DFT results

1. Sr3PbO4 (space group Pmn2_1): r2SCAN net moment 0.00 μB per formula unit
2. La11Rh4Ga9 (space group Cmmm): r2SCAN net magnetic moment 0.00 μB per formula unit
3. Zr6Sn2O (space group P4/mnc): PBEsol net magnetic moment 0.00 μB per formula unit
4. HfTi3Mn3Ir (space group Pmmm): r2SCAN (remark: doubtful; another spin order may be lower) net moment 1.51 μB/formula unit